Calculated properties

When Cu2CdSiSe2S2 (C2, No. 5) is calculated with DFT-r2SCAN, the electron Frohlich coupling is 0.335, the electron polaron binding is 9.3 meV, the electron polaron mass is 0.17 m_e, the hole Frohlich coupling is 0.763, the hole polaron binding is 21 meV and the mean longitudinal polar phonon is 28 meV.
We ran r2SCAN+rVV10 and r2SCAN on tellurium dioxide (Pnma, No. 62) and found that its electron Frohlich coupling is 1.89, its electron polaron binding is 101 meV, its electron polaron mass is 0.61 m_e, its hole Frohlich coupling is 4.57, its hole polaron binding is 254 meV and its mean longitudinal polar phonon is 54 meV.